DFT results

Li3Si (Pm-3m) by AM05 => unit cell volume 60.26 Å³, number of atoms in the cell 4
CdSiTe2 (P-6m2) by rev-vdW-DF2 => unit cell volume (8 atoms) 251.7 Å³